GaP (R-3m) was studied in PET-MAD-S 1.6 (machine-learned potential), where its cell volume V (hexagonal axes) equals 243.3 Å³ and its number of formula units Z equals 6.

Within DFT (PBE), w-BN (P6_3mc, no. 186) is found to have a cell volume V of 23.87 Å³ and a number of formula units Z of 2.

Ca2TaN3 (C2/m, no. 12) was studied in r2SCAN meta-GGA, where its cell volume V equals 308.4 Å³ and its number of formula units Z equals 4.

YNb3O9 (P21) was studied in r2SCAN meta-GGA, where its cell volume V equals 321.9 Å³ and its number of atoms in the cell equals 26.

CdZnAlGa3O8 (R3m) was studied in DFT (PBEsol), where its cell volume V (hexagonal axes) equals 449.8 Å³ and its number of formula units Z equals 3.

Within DFT (PBE), InAl3B2N6 (P3m1, no. 156) is found to have a cell volume V of 119.6 Å³ and a number of formula units Z of 1.

TiS2 (Pbcn) was studied in HSE06 hybrid DFT, where its cell volume V (12 atoms) equals 227.9 Å³.

Within r2SCAN meta-GGA, V3Ni2Ir3 (Immm) is found to have a cell volume V of 206.2 Å³, a number of formula units Z of 2 and a volume per atom of 12.89 Å³.

Within r2SCAN meta-GGA, PtAg2 (P-3m1) is found to have a cell volume V (Z = 1) of 48.96 Å³.

Within r2SCAN+rVV10, Sr3OI3Cl (P-1) is found to have a cell volume V of 506.7 Å³ and a number of atoms in the cell of 16.

L21 Ni2VGa was studied in r2SCAN+rVV10, where its cell volume V equals 187.5 Å³ and its number of atoms in the cell equals 16.

Within rSCAN, Mg3Y4Al (P4/mmm) is found to have a cell volume V of 211.4 Å³, a number of atoms in the cell of 8 and a volume per atom of 26.43 Å³.

NaCl-type LaP was studied in HSE06 hybrid DFT, where its cell volume V (Z = 4) equals 221.2 Å³.

Within HSE06 hybrid DFT, Mo2CrTiN4 (P-3m1, no. 164) is found to have a cell volume V of 74.53 Å³ and a number of formula units Z of 1.

Within r2SCAN meta-GGA, Pa3Si (I4/mmm) is found to have a cell volume V of 347.4 Å³ and a number of formula units Z of 4.

Within PET-OMat-S+D3(BJ) (machine-learned potential), HfPtS4 (C2/m) is found to have a cell volume V of 240.5 Å³ and a number of atoms in the cell of 12.